Calculated properties

1. La2Pt2Pb [P4/mbm]: r2SCAN magnetic moment 0.00 μB/formula unit
2. LaRhSi3 [I4mm]: r2SCAN magnetic moment 0.00 μB/formula unit
3. VSbO5 [P212121]: r2SCAN+U+rVV10 magnetic moment 0.00 μB/formula unit
4. CsKGeS3 [C2/m]: r2SCAN+rVV10 magnetic moment 0.00 μB/formula unit